Computed values

The (11-20) surface of Sc3HfSn2C2 (P3m1) (6.7 Å film) was studied in HISS, where its calculated band gap equals 0.0 eV.
NaHF2 (Pnnm) was studied in DFT-r2SCAN, where its hole mass (along c) equals 5.2 m_e, its hole mass (along a) equals 38 m_e and its hole mass (along b) equals 49 m_e.